| Compound | Symmetry | Functional | E(VB) − E(VB−1) [eV] |
|---|---|---|---|
| CsLiPbS2 | C2/m | r2SCAN+rVV10 | 0.17 |